Simulation summary

DFT-PBEsol run on Na₂ClF [P4/mmm, no. 123] finished: highest zone-centre vibration of the computed cell = 297.0 cm⁻¹